Simulation summary

Compound  Space group  Theory  Result
TiMn2  P6_3/mmc  r2SCAN meta-GGA  volume of the unit cell 170.3 Å³; number of atoms in the cell 12
KHgScTe3  R3m  r2SCAN+rVV10  volume of the unit cell (hexagonal axes, Z = 3) 594.9 Å³
SbNO2F6  Cmmm  rev-vdW-DF2  volume of the unit cell 270.0 Å³; number of atoms in the cell 20
vacancy-ordered double perovskite Cs2PtCl6  Fm-3m  DFT (PBEsol)  volume of the unit cell (36 atoms) 1060 Å³
MgCd4Se5  I-4  HSE06 hybrid DFT  volume of the unit cell 568.7 Å³; number of formula units Z 2
RbNiCl3  Pm-3m  r2SCAN+U+rVV10  volume of the unit cell 113.1 Å³; number of atoms in the cell 5
Cu2ZnGeTe4  I-4  r2SCAN+D3(BJ)  volume of the unit cell 426.8 Å³; number of formula units Z 2
NbMn4Ni15  P4/mmm  r2SCAN meta-GGA  volume of the unit cell (Z = 1) 227.4 Å³
IrTeCl  P3m1  r2SCAN+rVV10  volume of the unit cell 71.69 Å³; number of atoms in the cell 3; volume per atom 23.90 Å³
BaScAg2Sb4  P4mm  PET-OMAD-S (machine-learned potential)  volume of the unit cell (8 atoms) 203.5 Å³
In3Al3SeSTe4  Cm  HSE06+D3  volume of the unit cell 770.4 Å³; number of formula units Z 2
Au2SbSe  Cm  HSE06 hybrid DFT  volume of the unit cell (Z = 2) 174.7 Å³